Simulation summary

Calculations on CsYSe2 in P63/mmc with r2SCAN+rVV10 yield a cell volume per atom of 32 A^3/atom.